Cs2CrO4 (cesium chromate) in No. 62; revPBE; unit cell volume: 689.6 Å³; number of atoms in the cell: 28
KAlTi2O6 in P4/mmm; PET-OMat-S (machine-learned potential); unit cell volume: 115.5 Å³; number of atoms in the cell: 10; volume per atom: 11.55 Å³
SmCoGe in No. 62; DFT-PBEsol; unit cell volume (12 atoms): 205.5 Å³
FePt9 in P-6m2; EAM (force field); unit cell volume: 146.8 Å³; number of atoms in the cell: 10; volume per atom: 14.68 Å³
α-CsCl in Pm-3m; DFT-PBE; unit cell volume: 74.40 Å³; number of atoms in the cell: 2; volume per atom: 37.20 Å³
ilmenite CdSnO3 in R-3; PET-OMat-S (machine-learned potential); unit cell volume (hexagonal axes, 30 atoms): 408.5 Å³
AlGaCO in Pmm2; DFT-PBEsol; unit cell volume (4 atoms): 46.57 Å³
HfMo2TiN2 in No. 6; DFT-PBEsol; unit cell volume: 74.91 Å³; number of formula units Z: 1
Nb4B2SnS in No. 187; hybrid DFT (HSE06); unit cell volume: 120.6 Å³; number of atoms in the cell: 8
KLaSTe in No. 160; DFT-PBEsol; unit cell volume (hexagonal axes): 390.7 Å³; number of formula units Z: 3
In2O (indium suboxide) in No. 224; DFT (r2SCAN); unit cell volume: 127.5 Å³; number of formula units Z: 2; volume per atom: 21.25 Å³
Sr2Hg in No. 139; DFT (r2SCAN); unit cell volume (Z = 6): 703.8 Å³